Task: estimate the LC-ωPBE result for BaAgO4 [P-1].
Answer: cell volume 186.3 Å³, number of atoms in the cell 12 and volume per atom 15.52 Å³

Q: What does r²SCAN give for tetragonal K$_2$TeBr$_4$I$_2$ [I4/m]?
A: The cell volume V (18 atoms) is 673.7 Å³ and the volume per atom is 37.43 Å³.

Q: What does PBE+D3(BJ) give for trigonal Bi$_3$Te$_2$Se [P3m1]?
A: The cell volume V (12 atoms) is 384.3 Å³.

Task: estimate the PET-OMAD-S (machine-learned potential) result for trigonal Cd$_2$Mg$_2$SSe$_3$ [P3m1].
Answer: unit cell volume 210.0 Å³, number of atoms in the cell 8 and volume per atom 26.25 Å³

Q: What does r²SCAN give for monoclinic PaRuZn$_2$ [P2$_1$/m]?
A: The unit cell volume is 141.0 Å³ and the number of atoms in the cell is 8.

Q: What does r²SCAN give for cubic Ac$_2$TlIn [Fm$\bar{3}$m]?
A: The unit cell volume (16 atoms) is 559.0 Å³.

Q: What does GGA-PBE give for Cs5TlTe3 [Cm]?
A: The unit-cell volume (18 atoms) is 1035 Å³.

Q: What does HSE06 give for Mg2Al3InTe8 [Pm]?
A: The cell volume V (14 atoms) is 468.9 Å³.

Task: estimate the PET-OMat-S (machine-learned potential) result for orthorhombic Ru$_3$Co$_2$Rh$_3$ [Pmm2].
Answer: unit cell volume (Z = 1) 105.5 Å³

Task: estimate the MACE-MPA-0 (machine-learned potential) result for orthorhombic Pd12TeSeS2 [Imm2, orthorhombic] (remark: doubtful: it relaxed to a cell whose proportions differ from the given one's by over 8%).
Answer: volume of the conventional unit cell 538.6 Å³ and number of atoms in the cell 32

Q: What does r2SCAN+rVV10 give for trigonal LiLa$_3$Y$_3$Al$_3$Se$_{14}$ [P3]?
A: The unit-cell volume (Z = 1) is 586.6 Å³.

Task: estimate the r²SCAN result for rhombohedral Sr$_4$CaO$_5$ [R$\bar{3}$m].
Answer: unit-cell volume (hexagonal axes, 30 atoms) 494.1 Å³

Q: What does r²SCAN give for Mn2V3O8 [C2/m]?
A: The unit cell volume is 277.2 Å³, the number of formula units Z is 2 and the volume per atom is 10.66 Å³.

Q: What does r²SCAN give for rhombohedral KCd$_2$AtO$_6$ [R3]?
A: The conventional cell volume (hexagonal axes) is 454.5 Å³ and the number of formula units Z is 3.

Task: estimate the r2SCAN+rVV10 result for Ba2Ca3O5 [C2/m].
Answer: conventional cell volume 2597 Å³ and number of atoms in the cell 160

Task: estimate the GGA-PBEsol result for Sc3AlN4 [Pmmm].
Answer: unit cell volume 84.55 Å³ and number of atoms in the cell 8